Simulation summary

| Compound | Symmetry | Functional | Mean Bader basin volume V_Bader of Hf [Å3] | Mean Bader basin volume V_Bader of Fe [Å3] | Mean Bader basin volume V_Bader of Al [Å3] |
|---|---|---|---|---|---|
| Hf2FeAl | P4/mmm, No. 123 | r²SCAN | 15.9 | 17.5 | 20.0 |